Calculated properties

Q: What does HSE06 give for Se on the Al site in Al3AgAs2Se2 (space group #115) (site 1d at 0 0 0.5)?
A: The (1+/0) donor level above the valence band is 0.92 eV, the (1+/0) donor level below the conduction band is 1.14 eV, the (0/1-) acceptor level above the valence band is 1.06 eV and the (0/1-) acceptor level below the conduction band is 1.00 eV.